According to DFT-r2SCAN, AlBiHfPt₂Zr (I-4, no. 82) has a conventional cell volume (24 atoms) of 510.0 Å³.
According to MACE-MPA-0 (machine-learned potential), Ni<sub>3</sub>Ag<sub>3</sub>Al<sub>2</sub> (Pmm2, #25) has a conventional cell volume of 114.1 Å³, a number of atoms in the cell of 8 and a volume per atom of 14.26 Å³.
At the MACE-MPA-0 (machine-learned potential) level, cubic perovskite TlNiF3 (Pm-3m) (remark: not the ground state) shows a conventional cell volume of 71.22 Å³, a number of atoms in the cell of 5 and a volume per atom of 14.24 Å³.
At the DFT-r2SCAN level, Zn2SSe (P3m1) shows a conventional cell volume of 253.4 Å³ and a number of atoms in the cell of 12.
According to DFT-r2SCAN, HfGe<sub>3</sub>O<sub>8</sub> (Pm, #6) has a conventional cell volume of 157.9 Å³, a number of atoms in the cell of 12 and a volume per atom of 13.15 Å³.
According to DFT-HSE06, Li5Ni3Sn2O10 (P1) has a conventional cell volume (Z = 1) of 187.6 Å³.
At the DFT (LDA) level, CsAcO<sub>2</sub> (P6<sub>3</sub>/mmc, #194) shows a conventional cell volume (Z = 2) of 171.2 Å³.
At the DFT-PBE level, CrTaC2 (P4/mmm) shows a conventional cell volume of 41.31 Å³ and a number of formula units Z of 1.
At the DFT-HSE06 level, MnRhBi (F-43m) shows a conventional cell volume (12 atoms) of 247.4 Å³.
According to DFT-HSE06, titanium(IV) oxide-II has a conventional cell volume (Z = 4) of 121.3 Å³.
According to CHGNet 0.3.0 (machine-learned potential), GeSi2O6 (C222) has a conventional cell volume of 268.2 Å³ and a number of formula units Z of 2.
According to r²SCAN+rVV10, Ba2BiInSeS4 (Cmc21) has a conventional cell volume (36 atoms) of 999.0 Å³.
According to LAK, MgPt<sub>2</sub>Al (P4/mmm, #123) has a conventional cell volume of 60.83 Å³ and a number of formula units Z of 1.
At the DFT-r2SCAN level, SnGeSi2O8 (Immm) shows a conventional cell volume of 221.6 Å³, a number of atoms in the cell of 24 and a volume per atom of 9.234 Å³.
According to PET-OMat-S (machine-learned potential), Sc<sub>2</sub>OSeF<sub>2</sub> (R-3m, #166) has a conventional cell volume (hexagonal axes, Z = 6) of 488.3 Å³.
At the DFT-r2SCAN level, AuCuIn<sub>2</sub>O<sub>4</sub> (P-6m2, #187) shows a conventional cell volume (Z = 1) of 113.7 Å³.
At the DFT-PBE level, Mo3Cr2B (P4132) shows a conventional cell volume (24 atoms) of 316.6 Å³.
At the DFT-r2SCAN level, bismuth vanadium tetraoxide (BiVO<sub>4</sub>) (Cmmm, #65) shows a conventional cell volume (Z = 2) of 153.4 Å³.
At the DFT-r2SCAN level, MgZrRuRh (P4/nmm) shows a conventional cell volume of 129.3 Å³, a number of formula units Z of 2 and a volume per atom of 16.16 Å³.
According to DFT-PBEsol, CsClF<sub>6</sub> (R-3, #148) has a conventional cell volume (hexagonal axes, Z = 3) of 416.9 Å³.
At the r²SCAN+rVV10 level, K<sub>3</sub>PmY<sub>2</sub>Te<sub>6</sub> (C2/m, #12) shows a conventional cell volume (Z = 2) of 850.8 Å³ and a volume per atom of 35.45 Å³.
At the DFT-PBEsol level, NaLi<sub>2</sub>Zr<sub>3</sub>Rh<sub>3</sub>Sn<sub>3</sub> (Imm2, #44) shows a conventional cell volume of 403.5 Å³ and a number of formula units Z of 2.
According to rev-vdW-DF2, NbWS<sub>4</sub> (P-6m2, #187) has a conventional cell volume (Z = 1) of 111.4 Å³ and a volume per atom of 18.57 Å³.
According to DFT-PBEsol, HgInPS (R3m) has a conventional cell volume (hexagonal axes, Z = 3) of 304.0 Å³.
At the PET-OMat-S (machine-learned potential) level, Ca3Co4Ga2 (C2/m) shows a conventional cell volume (18 atoms) of 340.8 Å³.
According to PBE+U, wurtzite cadmium monoxide has a conventional cell volume (4 atoms) of 67.31 Å³ and a volume per atom of 16.83 Å³.
According to rigid-ion Morse (force field), Sn2TiSiO8 (Cmm2) has a conventional cell volume of 255.1 Å³ and a number of formula units Z of 2.
At the r²SCAN+rVV10 level, Bi<sub>2</sub>GeTe<sub>4</sub> (R-3m, #166) shows a conventional cell volume (hexagonal axes, 21 atoms) of 682.3 Å³.
At the DFT-r2SCAN level, Ti3InN (Pm-3m) shows a conventional cell volume (Z = 1) of 73.45 Å³.
According to r²SCAN+D4, wurtzite magnesium telluride (P6<sub>3</sub>mc, #186) has a conventional cell volume (4 atoms) of 133.8 Å³ and a volume per atom of 33.45 Å³.
According to PET-MAD-S 1.6 (machine-learned potential), Pb<sub>4</sub>S<sub>2</sub>SeTe (P4mm, #99) has a conventional cell volume (8 atoms) of 239.0 Å³.
At the DFT-PBE level, Lu<sub>2</sub>BC<sub>2</sub> (I4/mmm, #139) shows a conventional cell volume of 133.6 Å³ and a number of formula units Z of 2.